Q: What does GGA-PBEsol give for GaZn₂K (#216)?
A: The volume of the conventional unit cell is 330.8 Å³ and the number of formula units Z is 4.

Q: What does GGA-PBEsol give for V2Ni3PtSi6 (Fmm2)?
A: The volume of the unit cell is 668.7 Å³ and the number of formula units Z is 4.

Task: estimate the HSE06+D3 result for BiLaK₂Te₄ (#10).
Answer: cell volume V (8 atoms) 284.2 Å³ and volume per atom 35.52 Å³

Q: What does HSE03 give for AgAuZnLa (#160)?
A: The unit cell volume (hexagonal axes, 12 atoms) is 272.2 Å³ and the volume per atom is 22.68 Å³.

Task: estimate the GGA-PBEsol result for Os₂Nb (#227).
Answer: unit cell volume (24 atoms) 376.6 Å³ and volume per atom 15.69 Å³

Task: estimate the r²SCAN result for Co₂CrGe (#123).
Answer: conventional cell volume (4 atoms) 46.23 Å³

Task: estimate the PET-OMat-S (machine-learned potential) result for ordered Ge₀.₃₇₅Si₀.₆₂₅ (#156).
Answer: volume of the conventional unit cell 172.4 Å³ and number of atoms in the cell 8

Task: estimate the r2SCAN+rVV10 result for SnMgLi₂Se₄ (#31).
Answer: cell volume 405.6 Å³ and number of atoms in the cell 16